Simulation summary

At the r²SCAN with HSE06 band edges level, a Cl-on-O substitution in monoclinic BiYO₄ (#13) (4g, (x, y, z) = (0.24, 0.06, 0.57), μi fixed by the compound's decomposition phases) shows a defect formation energy with EF halfway between the VBM and CBM of 2.39 eV.

According to r2SCAN, a randomly mixed alloy of CuFe₀.₂₅Ga₀.₇₅S₂ (#122) has an average Ga–S bond length of 2.29 Å and an average Fe–S bond length of 2.28 Å.

According to PBEsol, trigonal Sn₂Zr₃HfN₂ (#156) has a bulk resistivity at room temperature of 16.1 micro-ohm cm.

At the r²SCAN+U level, monoclinic CoMnP₂O₈ (#11) shows an energy above the convex hull of 33 meV/atom and a volumetric mass density of 3.77 g/cc.

According to r²SCAN+rVV10, a neutral missing Cr atom in monoclinic Cr₃Te₄ (under Cr-rich growth conditions, 2a site at x = 0, y = 0, z = 0) has a formation energy before geometry optimization of 0.62 eV and a ΔM_tot of -5.9 μ_B.

According to r²SCAN+U, trigonal IrFeYO₆ (#163) has an effective hole mass parallel to the ab plane of 3.1 m_e and a c-axis hole effective mass of 3.2 m_e.

According to r2SCAN, the Mössbauer hyperfine parameters of 151Eu in triclinic UEu₂K₄Ge₄O₁₆ (#2) has a chemical isomer shift of europium with respect to EuF₃ of 1.6 mm/s.

According to r²SCAN+rVV10, CsThBr5 (C2/c) has a ΔEf of -1.97 eV per atom.